With PBEsol against the same mixture relaxed again, we obtain for Hf2TiO6 (space group P42/mnm, tetragonal) (compare: mixture) an energy above the competing phase assemblage at the GGA-PBEsol level of 63 meV/atom.